{"formula": "tetragonal Ba3 S5 Sn1", "sg": "I4/mcm", "case": "under biaxial strain of +1% in the (001) plane", "xc": "HSE06@PBE", "theoretical band gap [eV]": 2.71}
{"formula": "orthorhombic Al1 N3 Sc2", "sg": "Immm", "xc": "LDA", "theoretical band gap [eV]": 0.38}